DFT results

[r²SCAN] CrPdV (No. 129): largest magnetic moment from the spin density integrated over an atomic sphere = 2.31 Bohr magnetons
[GGA-PBEsol] Ag2Ga2LaSr (No. 164) (remark: without LO-TO splitting): maximum zone-center phonon frequency (no LO-TO splitting) = 161 1/cm
[r2SCAN+U] Cs2F6KTi(101) surface (No. 71), outermost layer half a plane of K, subsurface Cs, from the bulk band edges (remark: The ionisation energy lies outside the usual range, so it may be wrong): surface electron affinity (EA) = -0.28 eV
[r2SCAN+rVV10] NiSe4 (P21/c): free-carrier plasma frequency = 2.57 eV, root-mean-square Fermi velocity = 3.30 ×10⁵ m/s, resistivity–mean free path product (ρλ) = 26.7 ×10⁻¹⁶ Ω m², ħω_p,min = 1.63 eV, largest principal plasma frequency = 3.08 eV, best-axis ρλ = 18.6 ×10⁻¹⁶ Ω m²
[r2SCAN+rVV10] C12H9MnO3S (No. 11): E above hull = 289 meV/atom, cohesive energy = 5.15 eV/atom, density = 1.73 g/cm^3
[r²SCAN] Mn3Pr2S12Sb4 (No. 2): modulus of elasticity in shear = 25.0 GPa, Young modulus = 62.5 GPa, lateral contraction ratio ν = 0.25, density = 4.62 g/cm^3, B = 39.8 GPa, universal anisotropy index (5G_V/GR + KV/KR − 6) = 0.37
[HSE] ordered Pd3Te0.25Se0.25S0.5 (No. 44): D(E) averaged from about 0.4 eV below to about 0.4 eV above EF = 0.290 states/eV per atom
[r2SCAN+rVV10] As3Ba2S2Th3 (No. 139): E_form = -1.87 eV/atom